According to the Bethe-Salpeter equation (on r2SCAN's bands, from HSE06's gap), Tl2GeF6 (Fm-3m) (gap: HSE06) has an optical gap (first bright exciton, based on the HSE06 fundamental gap) of 5.07 eV.

According to the Bethe-Salpeter equation (on r2SCAN's bands, from HSE06's gap), orthorhombic sodium orthovanadate (Na₃VO₄) (Pmn2₁) (gap: HSE06) has an optical gap (first bright exciton, based on the HSE06 fundamental gap) of 2.78 eV.

According to the Bethe-Salpeter equation (on r2SCAN's bands, from HSE06's gap), orthorhombic cesium selenide (Cs₂Se) (Pbca) (gap: HSE06) has an optical gap (first bright exciton, based on the HSE06 fundamental gap) of 2.38 eV.